When trigonal RhSi2O13P3 [P321, trigonal] is calculated with r²SCAN, the unit cell volume is 500.1 Å³ and the number of atoms in the cell is 38.
When monoclinic niobium sulfide Nb2S5 [C2/m, monoclinic] is calculated with PBEsol, the cell volume V is 341.7 Å³ and the number of atoms in the cell is 14.
We ran SevenNet-l3i5 (machine-learned potential) on ilmenite-type NbLiO3 [R-3, rhombohedral] and found that its volume of the unit cell (hexagonal axes) is 350.5 Å³ and its number of atoms in the cell is 30.
We ran r²SCAN on tetragonal Ti-Nb-Ru-Al compound TiNbRuAl5 [P4/mmm, tetragonal] and found that its conventional cell volume is 122.4 Å³ and its number of atoms in the cell is 8.
When monoclinic GaInAlBAs4 [Pm, monoclinic] is calculated with vdW-DF-C09, the conventional cell volume is 176.0 Å³ and the number of atoms in the cell is 8.
We ran r2SCAN+rVV10 on rhombohedral sodium osmium fluoride NaOsF6 [R-3, rhombohedral] and found that its cell volume (hexagonal axes) is 330.7 Å³ and its number of atoms in the cell is 24.
When MgLa2CrO6 [R-3] is calculated with r²SCAN, the unit-cell volume (hexagonal axes) is 352.0 Å³ and the number of atoms in the cell is 30.
When orthorhombic In3AlRh2Co2Fe4Hf4 [Fmm2, orthorhombic] is calculated with r²SCAN, the cell volume V is 953.8 Å³, the number of formula units Z is 4 and the volume per atom is 14.90 Å³.
We ran MACE-MPA-0 (machine-learned potential) on tetragonal aluminum indium gallium nitride Al4InGa3N8 [P-4, tetragonal] and found that its volume of the unit cell (16 atoms) is 185.6 Å³.
When cubic potassium lithium aluminum hydride K2LiAlH6 [Fm-3m, cubic] is calculated with r²SCAN, the volume of the conventional unit cell (Z = 4) is 470.8 Å³.
We ran HSE06 on monoclinic Ge2STe [P21/m, monoclinic] and found that its cell volume is 198.4 Å³, its number of atoms in the cell is 8 and its volume per atom is 24.80 Å³.
We ran r²SCAN on fcc Hf and found that its volume of the conventional unit cell (4 atoms) is 89.17 Å³ and its volume per atom is 22.29 Å³.
We ran LDA+U on monoclinic TiSiO4 [P2, monoclinic] and found that its unit cell volume (18 atoms) is 294.8 Å³.
We ran WC on Ca2PF [Pmmn] and found that its unit cell volume is 166.3 Å³ and its number of formula units Z is 2.
When tetragonal scandium platinum phosphide Sc2Pt8P [P4/mmm, tetragonal] is calculated with r²SCAN, the volume of the conventional unit cell (Z = 1) is 172.4 Å³.
We ran PBEsol on alpha-AgGaO2 [R-3m] and found that its volume of the unit cell (hexagonal axes, Z = 3) is 143.2 Å³ and its volume per atom is 11.93 Å³.